Calculated properties

rVV10 predicts that C3H5F5NNb [Pna21] has a unit cell volume of 768.6 Å³ and a number of formula units Z of 4.
r²SCAN predicts that LiNbS2 (lithium niobium sulfide) [R3m, no. 160] has a volume of the unit cell (hexagonal axes, 36 atoms) of 572.0 Å³.